Calculated properties

compound, space group, case, theory, remark, result
intermetallic YTiCo₂, No. 123, -, r2SCAN meta-GGA, -, log moment slope with log volume 1.63; hydrostatic bulk modulus 105 GPa
UB₂O₆, No. 15, hole carriers, r2SCAN + SOC, "The holes are so heavy that they may hop rather than move in bands, which the calculation assumes", highest power factor over relaxation time (300 K) 7.8 ×10¹⁰ W/(m K² s); highest power factor over relaxation time (600 K) 15 ×10¹⁰ W/(m K² s); highest power factor over relaxation time (900 K) 18 ×10¹⁰ W/(m K² s)
intermetallic Ca₃ZnGa₂, No. 123, -, r2SCAN meta-GGA, -, bulk modulus 40 GPa
"amorphous hafnium aluminum lanthanum zirconium oxide (Al/(Hf+Al+La+Zr) = 0.22, La/(Hf+Al+La+Zr) = 0.19, Zr/(Hf+Al+La+Zr) = 0.17)", -, -, r2SCAN+rVV10, a learned potential made the glass; this method failed its lab check; its conductivities tend to be low, Allen-Feldman thermal conductivity (600 K) 0.981 W/(m K)
sodium titanium fluoride NaTiF₄, No. 60, -, r2SCAN+U, -, isochoric specific heat at 298 K 0.862 J/(g K)
amorphous InGaZnO4, -, "interstitial B, mean over sites", r2SCAN meta-GGA, the same calculation in HSE06 failed its lab check; a learned potential made the glass; only 1 of 6 sites gave a value, transition level above valence band (+3/+1) 1.93 eV
BAl4N2As3, I-4m2, -, HSE06 hybrid DFT, -, energy of formation -0.5 eV per atom
intermetallic IrZnIn, No. 47, -, r2SCAN meta-GGA, -, interband ε2 (3 eV) 4.8; interband ε2 (5 eV) 10